DFT results

Within r2SCAN with HSE06 band edges, a PtSi contact to InAlP2 (110) (remark: this method failed a lab check: a barrier's change between two contacts on one III–V crystal; this method failed a lab check: a barrier's change between two nitrides or other such compounds on Si or Ge) is found to have a Schottky barrier to the conduction band of 1.12 eV and a Schottky barrier to the valence band of 1.11 eV.
a MoIr contact to AlN (0001) was studied in r2SCAN with HSE06 band edges (remark: this method failed its lab check), where its Schottky barrier to the conduction band equals 3.17 eV and its Schottky barrier to the valence band equals 2.43 eV.
the Cr (110)/Al2SiO5 (101) interface was studied in r2SCAN+rVV10 with HSE06 band edges, where its Schottky barrier to the conduction band equals 2.52 eV.
a Mg contact to O-terminated diamond (111) was studied in r2SCAN with HSE06 band edges (remark: this method failed its lab check), where its Schottky barrier to the conduction band equals 4.20 eV and its Schottky barrier to the valence band equals 1.09 eV.
Within r2SCAN+rVV10 with HSE06 band edges, a FeCo (110)/BaSnO3 (110) stack (remark: this method failed a lab check: a barrier's change between two metals on one substrate) is found to have a Schottky barrier to the conduction band of -0.469 eV and a Schottky barrier to the valence band of 3.05 eV.
the Cu (001)/BAs (110) interface was studied in r2SCAN+rVV10 with HSE06 band edges, where its Schottky barrier to the conduction band equals 1.44 eV.
a NbCrN contact to Cd2SeTe (110) was studied in r2SCAN with HSE06 band edges (remark: this method failed its lab check), where its Schottky barrier to the conduction band equals 0.22 eV and its Schottky barrier to the valence band equals 0.87 eV.
Within r2SCAN with HSE06 band edges, a Sc5Si3 contact to SiGe (110) is found to have a Schottky barrier to the conduction band of 0.592 eV and a Schottky barrier to the valence band of 0.442 eV.
Within r2SCAN+rVV10 with HSE06 band edges, monolayer WSe2 contacted by Al (100) (remark: this method failed a lab check: a barrier's change between two contacts, against spectra) is found to have a Schottky barrier to the conduction band of 0.849 eV and a Schottky barrier to the valence band of 0.900 eV.
Fm-3m VN(100) on P4mm BaTiO3(100) was studied in r2SCAN+rVV10 with HSE06 band edges (remark: this method failed a lab check: a barrier's change between two metals on one substrate), where its Schottky barrier to the conduction band equals 0.17 eV and its Schottky barrier to the valence band equals 3.12 eV.
Within r2SCAN+rVV10 with HSE06 band edges, a Ti2O (0001)/AlSb (110) stack, fit 3 (remark: this method failed a lab check: a barrier's change between two metals on one substrate) is found to have a Schottky barrier to the conduction band of 0.768 eV and a Schottky barrier to the valence band of 0.786 eV.
Within r2SCAN+rVV10 with HSE06 band edges, the Rh (001)/LiF (001) interface is found to have a Schottky barrier to the conduction band of 6.81 eV.
Within r2SCAN+rVV10 with HSE06 band edges, a ThTe (111)/CaIn2P2 (0001) stack (remark: this method failed a lab check: a barrier's change between two metals on one substrate) is found to have a Schottky barrier to the conduction band of 1.04 eV and a Schottky barrier to the valence band of 0.10 eV.
monolayer PtSe2 contacted by NbS2 was studied in r2SCAN+rVV10 with HSE06 band edges (remark: this method failed a lab check: a barrier's change between two contacts, against spectra), where its Schottky barrier to the conduction band equals 1.57 eV and its Schottky barrier to the valence band equals 0.167 eV.
Within r2SCAN+rVV10 with HSE06 band edges, an Ag3Sn (100)/AlGaN2 (010) [wurtzite (10-10)] stack (remark: this method failed a lab check: a barrier's change between two metals on one substrate) is found to have a Schottky barrier to the conduction band of 2.14 eV and a Schottky barrier to the valence band of 2.25 eV.
Within r2SCAN+rVV10 with HSE06 band edges, a ZrRh3 (111)/La4Ti3O12 (0001) stack (remark: this method failed a lab check: a barrier's change between two metals on one substrate) is found to have a Schottky barrier to the conduction band of 0.60 eV and a Schottky barrier to the valence band of 3.89 eV.
a Mg2Er contact to 4H-SiC (0001) was studied in r2SCAN with HSE06 band edges (remark: this method failed its lab check; 4f levels left out), where its Schottky barrier to the conduction band equals 2.16 eV and its Schottky barrier to the valence band equals 0.98 eV.
P4/mbm V3B2(100) on P3121 GeO2(10-10) was studied in r2SCAN+rVV10 with HSE06 band edges (remark: this method failed a lab check: a barrier's change between two metals on one substrate), where its Schottky barrier to the conduction band equals 0.89 eV and its Schottky barrier to the valence band equals 4.54 eV.
Within r2SCAN+rVV10 with HSE06 band edges, a TaIr3 (111)/AlN (11-20) stack (remark: this method failed a lab check: a barrier's change between two metals on one substrate) is found to have a Schottky barrier to the conduction band of 3.09 eV and a Schottky barrier to the valence band of 2.55 eV.
Within r2SCAN with HSE06 band edges, a ScNiGa2 contact to 3C-SiC (100) (remark: this method failed its lab check) is found to have a Schottky barrier to the conduction band of 0.42 eV and a Schottky barrier to the valence band of 1.80 eV.
an Yb3Ge5 contact to diamond (100) was studied in r2SCAN with HSE06 band edges (remark: this method failed its lab check), where its Schottky barrier to the conduction band equals 4.34 eV and its Schottky barrier to the valence band equals 0.96 eV.
Within r2SCAN+rVV10 with HSE06 band edges, a Ta4AlC3 (0001)/Lu2Si2O7 (110) stack (remark: this method failed a lab check: a barrier's change between two metals on one substrate) is found to have a Schottky barrier to the conduction band of 1.62 eV and a Schottky barrier to the valence band of 5.11 eV.
Within r2SCAN+rVV10 with HSE06 band edges, a Ta (111)/Ge (111) stack, fit 2 (remark: this method failed a lab check: a barrier's change between two metals on one substrate) is found to have a Schottky barrier to the conduction band of 0.614 eV and a Schottky barrier to the valence band of 0.0568 eV. In experiments on Ta on Ge, the Schottky barrier for electrons is 0.552 eV (n-type, sputtered, no nitrogen).
a GaAs channel with an amorphous AlGaO3 dielectric was studied in r2SCAN with hybrid band edges (remark: a learned potential made the glass; this method failed its lab check), where its electron barrier height equals 0.803 eV and its hole barrier height equals 3.793 eV.